DFT results

We ran MACE-MPA-0 (machine-learned potential) on Ru5Pt3 (Amm2) and found that its unit cell volume is 229.1 Å³, its number of formula units Z is 2 and its volume per atom is 14.32 Å³.

We ran vdW-DF3-opt1 on ScIn$_2$GaO$_6$ (P$\bar{6}$m2) and found that its unit cell volume (Z = 1) is 122.1 Å³ and its volume per atom is 12.21 Å³.

When K$_3$PaNp$_2$O$_9$ (P$\bar{3}$m1) is calculated with r²SCAN, the unit cell volume (15 atoms) is 239.2 Å³.

We ran LDA+U on Cu$_2$CoIrS$_4$ (Pm) and found that its unit cell volume (8 atoms) is 131.4 Å³.

We ran optB88-vdW on C$_2$H$_6$IN (Pbca) and found that its unit cell volume (Z = 8) is 969.5 Å³.

When V2CTe (P63/mmc) is calculated with GGA-PBEsol, the unit cell volume is 107.2 Å³ and the number of atoms in the cell is 8.

We ran r²SCAN on SrMgSiO$_4$ (P2$_1$2$_1$2$_1$) and found that its unit cell volume is 345.5 Å³ and its number of formula units Z is 4.

We ran GFN1-xTB (tight binding) on TaW2ZrSe5S3 (Pm) (remark: doubtful: it relaxed to a cell whose proportions differ from the given one's by over 8%) and found that its unit cell volume is 227.4 Å³ and its number of formula units Z is 1.